Formula & Symmetry & Case & Method & Remark & Result \\
\hline
Cr$_{2}$Ti$_{2}$C$_{3}$N & R$\bar{3}$m & - & HSE06 hybrid DFT & - & DOS within ~0.4 eV of E$_{F}$ 0.332 states/eV per atom \\
Pd$_{4}$MgSb & C2/m & neutral palladium-on-magnesium antisite, 36-atom cell & DFT (PBEsol) & - & DOS within ~0.4 eV of E$_{F}$ 0.426 states/eV per atom \\
Sc6AlSn & P4/mmm & Sb substituting for Sn, 1 in 4 & HSE12s & - & DOS within ~0.4 eV of E$_{F}$ 1.275 states/eV per atom \\
ordered In$_{3}$Se$_{0.5}$S$_{1.5}$ & Pm & - & N12 & - & DOS within ~0.4 eV of E$_{F}$ 0.199 states/eV per atom; In$_{3}$Se$_{2}$–In$_{3}$S$_{2}$ mixing energy (R$\bar{3}$m endmembers as reference) 2.393 meV/atom \\
Ba2Hf13O22 & Cmce & on the lattice of Ba2Ti13O22 & AM05 & - & DOS within ~0.4 eV of E$_{F}$ 0.225 states/eV per atom \\
LaAuGa2Al4 & P4/mmm & Hg substituting for Ga, 1 in 8 & r2SCAN meta-GGA & - & DOS within ~0.4 eV of E$_{F}$ 0.219 states/eV per atom \\
GaIn$_{2}$Zn$_{2}$Ge & P1 & - & SOGGA & - & DOS within ~0.4 eV of E$_{F}$ 0.354 states/eV per atom \\
La4PdPS2 & P2/m & - & r2SCAN meta-GGA & - & DOS within ~0.4 eV of E$_{F}$ 0.625 states/eV per atom; shear modulus (VRH average) 32.28 GPa; VRH-averaged elastic modulus E 84.62 GPa; Poisson's ratio ν$_{H}$ in the Hill approximation 0.311; longitudinal acoustic velocity (polycrystalline average) 4.482 km s⁻¹; polycrystalline shear wave velocity 2.348 km s⁻¹ \\
Ni$_{6}$PdFe$_{5}$ & Cmmm & - & DFT (PBEsol) & - & DOS within ~0.4 eV of E$_{F}$ 0.882 states/eV per atom; electron spin polarization in an energy window around E$_{F}$ -44.40 %; largest local spin magnetic moment μ$_{spin}$ 2.737 μ_B \\
ordered Hf$_{0.75}$Zr$_{0.25}$C & Pm$\bar{3}$m & - & LAK & doubtful: the k-mesh, or the interpolation on it, may be too coarse & DOS within ~0.4 eV of E$_{F}$ 0.096 states/eV per atom \\
ordered ScTe$_{0.5}$Se$_{1.5}$ & Cm & - & BEEF-vdW & - & DOS within ~0.4 eV of E$_{F}$ 0.310 states/eV per atom; ScTe$_{2}$–ScSe$_{2}$ mixing energy (Immm endmembers as reference) -17.63 meV/atom \\
Cu$_{7}$S$_{5}$SeTe & R3m & at 6 GPa & WC & - & DOS within ~0.4 eV of E$_{F}$ 0.684 states/eV per atom \\
AlGa$_{2}$As$_{3}$ & F222 & - & HISS & - & DOS within ~0.4 eV of E$_{F}$ 0.268 states/eV per atom \\
Sn$_{4}$CuPd & Fmmm & - & optB88-vdW & - & DOS within ~0.4 eV of E$_{F}$ 0.426 states/eV per atom \\
Bi$_{2}$AgPd$_{9}$ & P4/mmm & - & DFT (PBEsol) & - & DOS within ~0.4 eV of E$_{F}$ 0.649 states/eV per atom; shear modulus (VRH average) 47.29 GPa; VRH-averaged elastic modulus E 129.3 GPa; elastic stiffness constant C$_{11}$ 202.0 GPa; elastic stiffness constant C$_{12}$ 145.7 GPa; elastic stiffness constant C$_{13}$ 142.5 GPa \\
Ni$_{3}$Fe$_{3}$Mn & R3m & - & DFT (PBEsol) & doubtful & DOS within ~0.4 eV of E$_{F}$ 1.406 states/eV per atom; electron spin polarization in an energy window around E$_{F}$ -21.51 %; largest local spin magnetic moment μ$_{spin}$ 2.106 μ_B \\